Computed values

formula, space group, system, functional, remark, result, experiment
tetragonal Cs2MgS2, P-4m2, treated as non-magnetic, r²SCAN+rVV10, -, calculated min. direct gap 2.35 eV, -
NaGaAs, C2/m, -3% biaxial strain in the (001) plane, PET-OMat-S (machine-learned potential), -, lowest optical phonon frequency at Γ (imaginary shown as negative) 74.78 cm⁻¹, -
tetragonal NbMoS, P4/nmm, -, r²SCAN+rVV10, -, cell volume per atom 16.5 Å³ per atom, -
orthorhombic RbKPtTe2, Imm2, -, mBJ, doubtful, reciprocal of the direction-averaged inverse hole effective mass 2.062 m0, -
strontiofluorite (strontium difluoride), -, -, OFR2, without LO-TO splitting, ω_max(Γ) 284 cm⁻¹, "highest zone-centre phonon 383 cm⁻¹ (fluorite, 300 K)"
tetragonal Fe3AuAl4, P4/mmm, -, r²SCAN, -, average QTAIM charge of Fe -1.56 e; average QTAIM charge of Au -2.27 e; average QTAIM charge of Al 1.74 e, -
trigonal CaZn2As2, P-3m1, -, r²SCAN, -, electron effective mass m* 0.19 m0, -
Ag3GeP7, P21/m, at 300 K, r²SCAN, -, frequency at 50% cumulative lattice thermal conductivity 35 cm⁻¹; frequency at 90% cumulative lattice thermal conductivity 104 cm⁻¹, -
monoclinic AgZnPdF6, C2/c, -, r²SCAN, -, elastic constant C46 4.2 GPa, -
B1 magnesium monoxide, -, Na_Mg-N_O complex, r²SCAN, -, metastable ε(+2/+3) − Ev 0.04 eV; metastable ε(+1/+2) − Ev -0.12 eV; metastable ε(0/+1) − Ev -0.42 eV, -
trigonal TlMnSnBr6, P312, -, r²SCAN+U+rVV10 shifted to the HSE06 gap, -, n⊥c (λ = 589 nm) 2.20; index of refraction along c at a wavelength of 589 nm 2.09, -
monoclinic Pd2Zn3Al2, C2/m, -, r²SCAN, -, (ρλ)_max (worst transport axis) 21.1 ×10⁻¹⁶ Ω m², -
GaTeF, Pm, "O on F's site, site 1a at 0.7 0 0.79, in the growth that favours it most", r²SCAN+rVV10 with HSE06 band edges, -, defect formation energy at the valence band maximum (q = +1) -0.03 eV; defect formation energy at the valence band maximum (q = 0) 2.31 eV; defect formation energy at the valence band maximum (q = -1) 3.39 eV, -
monoclinic MgAu5, C2/m, -, r²SCAN, -, interband imaginary permittivity ε″ at 0.5 eV 51; interband imaginary permittivity ε″ at 0.75 eV 45; interband imaginary permittivity ε″ at 1 eV 27; interband imaginary permittivity ε″ at 1.25 eV 17; interband imaginary permittivity ε″ at 1.5 eV 11; interband imaginary permittivity ε″ at 2 eV 5.0, -
D022 NbAl3, I4/mmm, -, r²SCAN, -, density ρ 4.59 g/cc; energy relative to the most stable decomposition products -79 meV/atom; cohesion energy 4.79 eV/atom; total density of states (TDOS) at EF 0.13 per eV per atom, "NbAl3 (DO22, I4/mmm): density 4.5 g/cm³ (approximate)"
rhombohedral ordered In0.8Al0.2As0.8Sb0.2, R3m, -, r²SCAN, -, cell volume per atom 28.6 Å³ per atom, -
Cs2PtC2 (11-20) (P-3m1)/indium niobate (010) (P2/c) junction, -, -, r²SCAN+rVV10 with HSE06 band edges, -, valence-band offset (Cs2PtC2 minus InNbO4) 3.48 eV; conduction-band offset (Cs2PtC2 minus InNbO4) 0.12 eV, -
(201)-oriented pyrite-type SiN2 surface, -, "top layer N, then N and 2 Si, from the bulk band edges", HSE, -, E_vac − E_CBM 0.66 eV, -
tetragonal ordered Ge0.5Si0.5O2, I41md, +1.5% biaxial strain parallel to (001), r²SCAN, without LO-TO splitting, ω_max(Γ) 886 cm⁻¹, -
orthorhombic SrRh2Ga2, Fddd, -, r²SCAN+SOC, "The undoped crystal's own electrons and holes change the coefficient by 10 μV/K or more up to 10¹⁹ per cm³ at 300 K, up to 10²⁰ at 600 K and up to 10²¹ at 900 K, and the second set's often at heavier doping and lower temperature too. Those values, of which some even have their sign reversed, hang on the gap, and on giving electrons and holes the same relaxation time. HSE06 gives these bands a gap of 0.05 eV", intrinsic electrical conductivity in the c direction divided by the relaxation time at 300 K 4.1 ×10¹⁸ per Ω m s; intrinsic electrical conductivity in the c direction divided by the relaxation time at 600 K 19 ×10¹⁸ per Ω m s; intrinsic electrical conductivity in the c direction divided by the relaxation time at 900 K 46 ×10¹⁸ per Ω m s, -
tetragonal Li5La5Si4N12, P-4b2, "Li_La, Wyckoff 2d, x = 0, y = 0.5, z = 0.5", r²SCAN with HSE06 band edges, further charges may be stable, zero-phonon transition energy for electron capture by the q = -1 defect 2.49 eV; average phonon energy for electron capture in charge state -1 66 meV; photoluminescence peak energy for radiative recombination of a conduction-band electron with the defect in charge state -1 1.87 eV, -
orthorhombic TaCrSi2, Pbam, -, r²SCAN, -, mean Bader basin volume V_Bader of Ta 14.0 Å³; mean Bader basin volume V_Bader of Cr 10.4 Å³; mean Bader basin volume V_Bader of Si 15.0 Å³, -
MnPt12In3, P4/mmm, -, r²SCAN, -, (ρλ)_max (worst transport axis) 16.3 ×10⁻¹⁶ Ω m²; spin polarisation of the current 3 %, -
tetragonal Nb4Fe4Si7, I4/mmm, -, r²SCAN, -, ΔHf -0.53 eV/atom, -